Computed values

Calculations on La7IrPt4 (Cm, #8) with r²SCAN yield an E_above_hull of 11 meV atom⁻¹, an atomisation energy per atom of 5.81 eV per atom, an electronic DOS g(EF) of 0.69 per eV per atom, a band-structure Sommerfeld coefficient γ_band of 19.6 mJ/(mol K²), a density of 9.13 g/cc and an energy of formation including the spin-orbit interaction of -0.996 eV per atom. With r²SCAN, we obtain for Ba2CuAu3As4 (P-4m2, #115) an E_above_hull of 77 meV atom⁻¹, an atomisation energy per atom of 3.58 eV per atom, an electronic DOS g(EF) of 0.41 per eV per atom, a band-structure Sommerfeld coefficient γ_band of 9.6 mJ/(mol K²), a density of 9.05 g/cc and an energy of formation including the spin-orbit interaction of -0.612 eV per atom.